First-principles data

| formula | space group | case | functional | remark | result |
|---|---|---|---|---|---|
| Lu3Al | Pm-3m | - | PBEsol | - | compression modulus 60 GPa |
| ZnGa₀.₅Rh₁.₅O₄ | Fd3̄m | random solid solution | HSE06 | - | calculated bandgap energy 3.2 eV |
| Mg₀.₃₁₂₅Zn₀.₆₈₇₅O/Mg₀.₁₂₅Zn₀.₈₇₅O, pseudomorphic on GaN(0001) | - | - | HSE06 + SOC | this method failed a lab check: barrier for holes | valence-band edge of the first layer above that of the second layer -0.145 eV |
| Zr₅Sc₃Li₂N₉(001) surface | P2/m | - | r2SCAN | - | E_vac − EF 2.5 eV |
| SrV3O7 | Pnma | - | r²SCAN+U | - | square root of the per-axis mean-square displacement (MSD) of Sr at 0 K 0.043 Å; square root of the per-axis mean-square displacement (MSD) of V at 0 K 0.039 Å; square root of the per-axis mean-square displacement (MSD) of O at 0 K 0.061 Å |
| SnZrSeS₃ | Pmn2₁ | - | r²SCAN+rVV10 | - | elastic stiffness C11 135 GPa; elastic stiffness C12 29.5 GPa; elastic stiffness C13 11.7 GPa; elastic stiffness C22 102 GPa; elastic stiffness C23 12.9 GPa; elastic stiffness C33 29.0 GPa |
| ordered Mg₀.₇₅Zn₀.₂₅S | P4̄3m | substitutional fluorine on the sulfur site | r²SCAN with HSE06 band edges | further charges may be stable | (1-/1+) charge transition level above the VBM 3.35 eV; (1-/1+) charge transition level below the CBM 0.75 eV |
| tetragonal Cr₅B₃(112)/hexagonal Cr₂AlC(0001) | - | - | r²SCAN+rVV10 | - | work of interfacial separation 5.70 J/m2; shortest distance across the interface 2.00 Å; ΔΦ (film relative to the substrate) 0.289 eV |
| C₁₂H₁₈Cl₂N₂PdS | P1̄ | - | r²SCAN+rVV10 | - | energy separation between the two highest valence bands 0.05 eV |
| Al₃ZnY₃Si₂ | P6̄2m | - | r2SCAN | - | average imaginary part of the interband relative permittivity (800–2500 nm) 26 |
| Nb₈TaTi₂ | C2/m | - | r2SCAN | - | density of electronic states at εF 1.43 per eV per atom |
| NiCaO₂ | P4/mmm | - | HSE06 | doubtful | calculated minimum direct band gap 2.558 eV |
| Ag3AsO4 | P-1 | neutral As interstitial, 32-atom cell, from the pure elements | MACE-MPA-0 (machine-learned potential) | - | E_f 1.4 eV |
| Cu₃GeSe₂S₂ | Fmm2 | - | r2SCAN | - | occupied Se 4p band center relative to the Fermi level -3.58 eV; number of electrons in occupied 3p states per S atom 4.8; occupied S 3p band center relative to the Fermi level -4.10 eV |
| Ag₁₀Pd₇Cu | Cm | middle dopant pair | HISS | - | mean density of states in a window of roughly ±0.4 eV centred on EF 0.204 states/eV per atom |
| In₃CuPt₂La₃ | P6̄2m | - | r2SCAN | - | root-mean-square Fermi velocity 0.46 ×10⁶ m/s; electron–phonon coupling-weighted log-average phonon energy ħω_log 10 meV; coupling-weighted RMS phonon energy 12 meV; λ⟨ω²⟩ 54 meV²; phonon energy at 50% of the integrated e-ph coupling strength λ 10 meV; energy of the highest-frequency phonon mode 22 meV |
| Ca₂NBr | R3̄m | - | r2SCAN | - | square root of the per-axis mean-square displacement (MSD) of Ca at 0 K 0.048 Å; square root of the per-axis mean-square displacement (MSD) of N at 0 K 0.061 Å; square root of the per-axis mean-square displacement (MSD) of Br at 0 K 0.046 Å |
| I-Cu2WS4 | I-42m | F on S's site | r²SCAN+rVV10 with HSE06 band edges | - | ZPL for capture of a valence-band hole (initial charge state 0) 1.30 eV; relaxation energy E_rel (hole capture, initial charge 0) 0.24 eV; avg. phonon energy (h⁺ capture at q = 0) 30 meV; lower bound on the Huang–Rhys factor S for hole capture in charge state 0 8.0; ΔEb (classical, nonradiative hole capture, q = 0) 1.16 eV; PL peak position for radiative hole capture by the 0 charge state 1.06 eV |
| GeHfO₃ | Pm3̄m | - | MACE-MPA-0 (machine-learned potential) | - | ΔEf -2.3 eV per atom |
| ordered Sr₂.₅Ca₀.₅AlO₄F | Fmm2 | oxygen monovacancy, Wyckoff 8c, x = 0, y = 0.15, z = 0.48 | r²SCAN with HSE06 band edges | further charges may be stable | ZPL for capture of a valence-band hole (initial charge state +1) 3.32 eV; relaxation energy E_rel (hole capture, initial charge +1) 2.20 eV; avg. phonon energy (h⁺ capture at q = +1) 39 meV; lower bound on the Huang–Rhys factor S for hole capture in charge state +1 57.0; ΔEb (classical, nonradiative hole capture, q = +1) 0.14 eV; PL peak position for radiative hole capture by the +1 charge state 1.12 eV |
| MnGeN2 | Pna21 | at 600 K | r2SCAN | - | a-axis phonon thermal conductivity κph 19 W m-1 K-1; lattice thermal conductivity along the b axis 17 W m-1 K-1; κL along c 20 W m-1 K-1 |
| NiAl(110) on Pt₂Si(100) | - | - | r²SCAN+rVV10 | - | vertical distance across the interface 2.00 Å |
| Sc4BiTe3 | I4/mmm | - | HSE06 | - | mean density of states in a window of roughly ±0.4 eV centred on EF 0.531 states/eV per atom |
| HgSnSe₂ | - | 2D form, untwisted bilayer, Se facing a hollow of the other layer | r²SCAN+D3(BJ) | - | bilayer binding energy 0.284 J/m2 |